Within r²SCAN, SnCu3Pd4 [P4/mmm] is found to have a mean Bader basin volume (Pd) of 16.2 Å³, a mean Bader basin volume (Cu) of 11.4 Å³ and a mean Bader basin volume (Sn) of 14.8 Å³.